DFT results

We ran r2SCAN on BaRhIn (space group Pnma) and found that its unscreened free-electron (Drude) plasma energy is 3.32 eV, its minimum Drude plasma frequency over polarization directions is 3.04 eV, its lowest bulk plasmon energy is 10.68 eV, its localised surface plasmon Q factor (−ε_1/ε_2) for 633 nm light is 0.21, its absorptance averaged over the solar spectrum in the opaque limit is 43 % and its luminous transmittance T_lum for a 10 nm thin film is 26 %.
We ran r2SCAN on ZrNiAuIn (space group F-43m) and found that its real permittivity ε′ at 633 nm is 4.6 and its imaginary relative permittivity (2nk) at 633 nm is 13.
We ran r²SCAN with HSE06 band edges on a Be dopant on an Al site (Be_Al) in rhombohedral aluminium fluoride (remark: further charges may be stable) and found that its unpaired-spin count for q = 0 is 1 and its unpaired-spin count for q = -1 is 0.00.
We ran r²SCAN with spin–orbit coupling on hole-type charge carriers in Ag1 Cu1 Hg1 Se4 Si1 (space group I-4) (remark: The undoped crystal's own electrons and holes change the coefficient by 10 μV/K or more up to 10¹⁸ per cm³ at 300 K, up to 10¹⁹ at 600 K and up to 10²⁰ at 900 K, and the second set's often at heavier doping and lower temperature too. Those values, of which some even have their sign reversed, hang on the gap, and on giving electrons and holes the same relaxation time. r2SCAN usually makes a gap too narrow. HSE06 gives these bands a gap of 0.80 eV) and found that its Seebeck coefficient α for a doping density of 1e+18/cm³ at 900 K is -97 uV/K, its Seebeck coefficient α for a doping density of 1e+19/cm³ at 900 K is -50 uV/K, its Seebeck coefficient α for a doping density of 1e+20/cm³ at 900 K is 273 uV/K and its Seebeck coefficient α for a doping density of 1e+21/cm³ at 900 K is 193 uV/K.
When Y3BO6 (yttrium oxyborate) (space group Cmc2_1) is calculated with r2SCAN, the yttrium 4d occupation number per atom is 1.2, the normalized first moment of the occupied Y 4d projected density of states about the VBM is -2.61 eV, the boron 2p occupation number per atom is 1.0, the normalized first moment of the occupied B 2p projected density of states about the VBM is -4.54 eV, the oxygen 2p occupation number per atom is 4.9 and the normalized first moment of the occupied O 2p projected density of states about the VBM is -2.18 eV.
We ran HSE06 on Cd4 Hg1 Se1 Te4 (space group I-4) and found that its ΔH_f is -0.56 eV atom⁻¹.
When hole-type charge carriers in LiAlSe2 (lithium aluminum selenide) (space group Pna2_1) is calculated with r²SCAN with spin–orbit coupling, the (PF/τ)_max (300 K, abs(S) ≥ 100 μV/K) is 6.5 ×10¹⁰ W/(m K² s).
When Cu1 Ir1 Ti6 (space group I4/mmm) is calculated with SCAN+rVV10 (remark: doubtful: it includes the strain energy of another functional's geometry), the ΔH_f is -0.37 eV atom⁻¹.
We ran r²SCAN+rVV10 shifted to the HSE06 gap on C2H10N2O8P2Zn2 (space group C2/c) and found that its static index of refraction (electronic only) is 1.60, its electronic dielectric constant is 2.56, its optical constant n at 589 nm is 1.61, its long-wavelength birefringence is 0.012, its birefringence at 589 nm is 0.013 and its V_d is 76.
We ran r²SCAN with HSE06 band edges on a B-site vacancy (V_B) in B2 Ba2 Ca1 O6 (space group C2/m) (at the defect's most favorable μ limit) (remark: further charges may be stable) and found that its defect formation energy at the valence band maximum (q = +2) is 0.25 eV, its defect formation energy at the valence band maximum (q = +1) is 0.82 eV, its defect formation energy at the valence band maximum (q = 0) is 2.98 eV, its defect formation energy at the valence band maximum (q = -1) is 5.12 eV, its defect formation energy at the valence band maximum (q = -2) is 8.02 eV and its defect formation energy at the valence band maximum (q = -3) is 10.90 eV.
When SrLu2O4 (space group Fd-3m) is calculated with r²SCAN shifted to the HSE06 gap, the direct absorption edge (α = 10 μm⁻¹) is 5.96 eV, the direct contribution to the absorption coefficient at 589 nm is 0.00 per μm and the ideal solar cell efficiency η (thickness L = 0.5 μm, direct absorption) is 0.0 %.
We ran r2SCAN on Hf5 Zn1 (space group P4/mmm) and found that its hafnium 5d occupation number per atom is 3.1, its occupied Hf 5d band center relative to the Fermi level is -1.63 eV, its zinc 3d occupation number per atom is 9.9 and its occupied Zn 3d band center relative to the Fermi level is -7.42 eV.
We ran r²SCAN+rVV10 on Ce1 Li2 Te4 Th1 (space group P2/m) and found that its Ce 5d PDOS at E_F (states/eV/Ce atom) is 0.71, its Ce 4f PDOS at E_F (states/eV/Ce atom) is 1.49, its Th 6d PDOS at E_F (states/eV/Th atom) is 1.41, its Th 5f PDOS at E_F (states/eV/Th atom) is 0.27, its Te 5s PDOS at E_F (states/eV/Te atom) is 0.003 and its Te 5p PDOS at E_F (states/eV/Te atom) is 0.077.
When Sr3(BO3)2 (strontium orthoborate) (space group C2/m) is calculated with HSE06, the computed minimum direct band gap is 5.14 eV and the computed band-gap energy (incl. SOC) is 5.14 eV.
We ran an optimally tuned hybrid with spin-orbit coupling on Cs1 O12 P3 Th2 (space group C2/c) and found that its computed bandgap energy is 8.75 eV.
We ran PBEsol on Al1 Fe1 O3 (space group Amm2) (remark: not the ground state) and found that its density of electronic states g(E) within roughly 0.2 eV on either side of the Fermi level is 0.489 states/eV per atom, its degree of spin polarisation around E_F is -64.19 % and its max. atomic spin moment m_s is 2.769 μ_B.